* monoclinic Cs₂Ba₂PuO₆ (cesium barium plutonium oxide) in C2/m, No. 12: r2SCAN electron mass 5° off the a-axis 16 mₑ, effective mass of electrons at an angle of 5° to the normal of the ab plane 34 mₑ, effective electron mass in the b direction 48 mₑ